At the DFT-PBEsol level, Zr6CoIn2 [P-62m] shows a cell volume of 186.9 Å³ and a number of atoms in the cell of 9.
At the DFT-PBEsol level, CdHg3ZnSe5 [Imm2] shows a cell volume of 545.9 Å³ and a number of atoms in the cell of 20.
According to r2SCAN+rVV10, Y4AlSe3 [Pm-3m] has a cell volume of 196.2 Å³ and a number of atoms in the cell of 8.
At the rigid-ion Morse (force field) level, CaZnO2 [Cmcm] shows a cell volume (Z = 4) of 198.0 Å³.
According to DFT-PBEsol, NaBaP [F-43m] has a cell volume (12 atoms) of 382.7 Å³.
At the DFT-r2SCAN level, Sr3Si4P6 [P2_1/m] shows a cell volume (Z = 2) of 588.1 Å³.
According to SevenNet-l3i5 (machine-learned potential), RbMgZnBO3Br2 [R3] has a cell volume (hexagonal axes, Z = 3) of 670.9 Å³.
According to DFT-r2SCAN, RuCuZnGa [Pmmm] has a cell volume (4 atoms) of 52.32 Å³.